First-principles data

CdAc3K4O8 (space group C2/m) by r2SCAN meta-GGA → shortest Cd–O bond length 2.34 Å, shortest Ac–O bond length 2.47 Å, shortest K–O bond length 2.69 Å
Co2SrSi2 (space group Fddd) by r2SCAN meta-GGA → shortest Co–Si bond length 2.24 Å, shortest Sr–Si bond length 3.17 Å
C7H8N2O3S (space group P-1) by r²SCAN+rVV10 → shortest H–N bond length 1.02 Å, shortest C–H bond length 1.08 Å, shortest C–O bond length 1.25 Å, shortest C–N bond length 1.34 Å, C–C nearest-neighbor distance 1.38 Å, shortest O–S bond length 1.45 Å
MgPdZn11 (space group C2/m) by r2SCAN meta-GGA → Zn–Zn nearest-neighbor distance 2.53 Å, shortest Pd–Zn bond length 2.57 Å, shortest Mg–Zn bond length 3.06 Å
Mn2CdPbBr8 (space group P2/m) by r²SCAN+U+rVV10 → shortest Mn–Br bond length 2.70 Å, shortest Cd–Br bond length 2.75 Å, shortest Pb–Br bond length 2.96 Å
Al14GaAg (space group Amm2) by r2SCAN meta-GGA → Al–Al nearest-neighbor distance 2.81 Å, shortest Ag–Al bond length 2.82 Å, shortest Ga–Al bond length 2.83 Å
Ga2CaGeO6 (space group C2/c) by r2SCAN meta-GGA → shortest Ge–O bond length 1.74 Å, shortest Ga–O bond length 1.86 Å, shortest Ca–O bond length 2.36 Å
Ag2CuSc8 (space group C2/m) by r2SCAN meta-GGA → shortest Sc–Cu bond length 2.69 Å, shortest Sc–Ag bond length 2.70 Å
BiTiZr (space group I4/mmm) by r2SCAN meta-GGA → Ti–Ti nearest-neighbor distance 2.90 Å, shortest Ti–Bi bond length 2.93 Å, shortest Zr–Bi bond length 2.98 Å
OsPbAg2Cl8 (space group P2/m) by r²SCAN+rVV10 → shortest Os–Cl bond length 2.31 Å, shortest Ag–Cl bond length 2.63 Å, shortest Pb–Cl bond length 2.87 Å
Ba5V3O12Cl (space group P63/m) by r2SCAN meta-GGA → shortest V–O bond length 1.70 Å, shortest Ba–O bond length 2.60 Å, shortest Ba–Cl bond length 3.30 Å
Ag2In2SiS6 (space group Cc) by r2SCAN meta-GGA → shortest Si–S bond length 2.12 Å, shortest In–S bond length 2.48 Å, shortest Ag–S bond length 2.54 Å
Cu2Ba2TeSeF2 (space group P4mm) by r2SCAN meta-GGA → shortest Cu–Se bond length 2.56 Å, shortest Ba–F bond length 2.63 Å, shortest Cu–Te bond length 2.65 Å
TaCrO4 (space group C2/m) by r²SCAN+U → shortest Ta–O bond length 1.80 Å, shortest Cr–O bond length 1.91 Å
CmZn3As3 (space group R-3) by r2SCAN meta-GGA → shortest Zn–As bond length 2.50 Å, d_NN(Cm–As) 2.96 Å
tetragonal Nb4N3 by r2SCAN meta-GGA → shortest Nb–N bond length 2.15 Å
KSc(C2O4)2·2H2O (space group P6_222) by r²SCAN+rVV10 → shortest H–O bond length 0.97 Å, shortest C–O bond length 1.25 Å, shortest Sc–O bond length 2.16 Å, shortest K–O bond length 2.78 Å
CeCaBr6 (space group C2/m) by r²SCAN+rVV10 → shortest Ce–Br bond length 2.77 Å, shortest Ca–Br bond length 2.88 Å
Rh2Y5O12 (space group C2/m) by r2SCAN meta-GGA → shortest Rh–O bond length 1.93 Å, shortest Y–O bond length 2.29 Å
PuTh2Sr3N6 (space group C2/m) by r2SCAN meta-GGA → shortest Pu–N bond length 2.41 Å, shortest Th–N bond length 2.48 Å, shortest Sr–N bond length 2.72 Å
TcK2I2Cl4 (space group C2/m) by r²SCAN+rVV10 → shortest Tc–Cl bond length 2.37 Å, shortest Tc–I bond length 2.74 Å, shortest K–Cl bond length 3.21 Å
PuScLi2Se4 (space group P2/m) by r2SCAN meta-GGA → shortest Sc–Se bond length 2.73 Å, shortest Li–Se bond length 2.77 Å, shortest Pu–Se bond length 2.88 Å
Hf4MoAu3 (space group P4/mmm) by r2SCAN meta-GGA → shortest Hf–Mo bond length 2.83 Å, shortest Hf–Au bond length 2.95 Å
PuTlF4 (space group P4/mmm) by r²SCAN+U → shortest Pu–F bond length 2.40 Å, shortest Tl–F bond length 2.83 Å
ordered Ba0.5Ca0.5As (space group P-6m2) by r²SCAN+rVV10 → As–As nearest-neighbor distance 2.52 Å, shortest Ca–As bond length 3.02 Å, shortest Ba–As bond length 3.35 Å
NpAg3Cl8 (space group R-3m) by r²SCAN+rVV10 → shortest Ag–Cl bond length 2.53 Å, shortest Np–Cl bond length 2.61 Å
VK3O3S (space group P2_1/m) by r2SCAN meta-GGA → shortest V–O bond length 1.69 Å, shortest V–S bond length 2.24 Å, shortest K–O bond length 2.62 Å
AuK2P (space group Cmcm) by r²SCAN+rVV10 → shortest Au–P bond length 2.40 Å, shortest K–P bond length 3.27 Å
Rb2HoYS4 (space group P2/m) by r²SCAN+rVV10 → shortest Ho–S bond length 2.75 Å, shortest Y–S bond length 2.76 Å, shortest Rb–S bond length 3.29 Å
GaAu3La4 (space group Pmm2) by r2SCAN meta-GGA → shortest Au–Ga bond length 3.02 Å, Au–Au nearest-neighbor distance 3.08 Å, shortest La–Au bond length 3.17 Å, shortest La–Ga bond length 3.19 Å
In2La5Si2 (space group Cmce) by r2SCAN meta-GGA → Si–Si nearest-neighbor distance 2.47 Å, shortest La–Si bond length 3.18 Å, shortest La–In bond length 3.29 Å
HfMnPt2 (space group P4/mmm) by r2SCAN meta-GGA → shortest Mn–Pt bond length 2.78 Å, shortest Hf–Pt bond length 2.82 Å